Calculated properties

DD-r2SCANH run on trigonal Al₂C₂Sr [P3̄m1] finished: calculated E_g (direct) = 2.281 eV
HSE06 run on Ag2MgSiO4 [I-4], at 6 GPa finished: calculated E_g (direct) = 2.835 eV
TASK run on wurtzite beryllium telluride [P6₃mc] finished: calculated E_g (direct) = 3.976 eV; vs experimental value: BeTe (F-43m): smallest direct gap 4.2 eV
HSE06@PBE run on cubic K₂GeF₆ (potassium hexafluorogermanate) [Fm3̄m] finished: calculated E_g (direct) = 8.719 eV